Task: estimate the DFT-PBEsol result for MnGa₄ [Im-3m, no. 229] (remark: not the ground state).
Answer: volume 16.7 Å³ per atom